Calculated properties

Calculations on Cs2Sb2Al2O7 [P-3m1] with HSE06 hybrid DFT yield a calculated minimum direct energy gap of 4.794 eV.

With GGA-PBE, we obtain for PbTe [Fm-3m] (on the lattice of CaTe) a calculated minimum direct energy gap of 0.662 eV. In the lab, unstrained PbTe (rocksalt, Fm-3m) shows a smallest direct gap of 0.32 eV (300 K, direct).